Within DFT (PBEsol), cation-initiated GaInP2 on germanium strained by +1% is found to have a size of the barrier's strain of 1.30 %.